Computed values

When the Mössbauer hyperfine parameters of 193Ir in In2Ir3Zr2 (R-3m) is calculated with DFT-r2SCAN, the mean isomer shift against Ir metal is 0.46 mm/s.

When the 193Ir Mössbauer spectrum of Hf6NiIr5 (Immm) is calculated with DFT-r2SCAN, the mean isomer shift against Ir metal is 1.35 mm/s.

We ran DFT-r2SCAN on the Mössbauer hyperfine parameters of 193Ir in Ir3Ge2P2 (P2_1/c) and found that its mean isomer shift against Ir metal is 0.24 mm/s.